Simulation summary

BaZn2B2O6 [P-1, No. 2], substitutional gallium on the zinc site, sublattice concentration 1/6 by r²SCAN -> lattice constant a 4.939 Å, b-axis lattice constant 5.132 Å, cell length c 7.026 Å, average distance from the dopant site to its 4 nearest neighbors 1.861 Å, change in cell volume per atom 1.421 %
AlPN2 [P-4m2] by GGA-PBEsol -> density 3.355 g/cc, nearest-neighbor distance averaged over all atoms 1.899 Å, lattice constant a 3.360 Å, cell length c 7.537 Å, mean distance between the phosphorus site and the 4 closest atoms 1.888 Å
Ag15Al4Sn [P4/mmm, No. 123] by r²SCAN -> intensity reflection coefficient at 450 nm 60 %, intensity reflection coefficient at 550 nm 78 %, intensity reflection coefficient at 633 nm 81 %, intensity reflection coefficient at 650 nm 80 %
Ba3Ag2Te4 [C2/m, No. 12], mobile electrons by r²SCAN with spin–orbit coupling -> S (600 K, doping 1e+18 cm⁻³) -553 uV/K, S (600 K, doping 1e+19 cm⁻³) -356 uV/K, S (600 K, doping 1e+20 cm⁻³) -172 uV/K, S (600 K, doping 1e+21 cm⁻³) -50 uV/K